formula  symmetry  system  theory  remark  result  measured
B3P2Sb  Imm2, #44  -  r2SCAN  -  transverse speed of sound in a polycrystal 5.583 km/s; elastic Debye temperature 765.4 K  -
Mg2OSe  Pmmn, #59  Cl dopant on an O site  r²SCAN with HSE06 band edges  -  transition level above valence band (+1/0) 3.55 eV; transition level below conduction band (+1/0) 0.02 eV  -
ZnSnTe2  R-3m, #166  superlattice, 1/1 stacking  PBEsol  -  volume 26 Å³ per atom  -
AuSn  Cmcm, #63  -  r2SCAN  -  formation energy -0.1 eV per atom  AuSn (hexagonal, P63/mmc): formation enthalpy -30.5 kJ/mol, or -0.158 eV/atom (298 K)
zincblende cadmium monosulfide  F-43m, #216  -  PBEsol  -  longitudinal speed of sound in a polycrystal 4.196 km/s; transverse speed of sound in a polycrystal 1.896 km/s; elastic Debye temperature 218.3 K  CdS (hexagonal, class 6mm, P63mc): transverse speed of sound 1.8 km/s (piezoelectrically stiffened shear mode v4D); CdS (hexagonal, point group 6mm, P63mc): longitudinal speed of sound 4500 m/s (single crystal, extensional mode); CdS (wurtzite, P63mc): Debye temperature 219 K (0 K)
Cr2Ti5O13  P-1  -  r²SCAN+U  -  formation energy -3.0 eV per atom  -
Cu11Sb3  Pm, #6  neutral Cu monovacancy (site 4 of 11), 28-atom supercell, Cu-rich conditions  HSE06  doubtful: it includes the strain energy of another functional's geometry  formation energy 0.4 eV  -
CsAuPo  Pmma, #51  -  r²SCAN+rVV10  -  hole mass (along a) 0.36 m_e; hole mass (along b) 0.71 m_e; hole mass (along c) 0.72 m_e  -